Nb4N5 [I4/m] | r²SCAN | cell volume: 202.5 Å³ | number of atoms in the cell: 18 | volume per atom: 11.25 Å³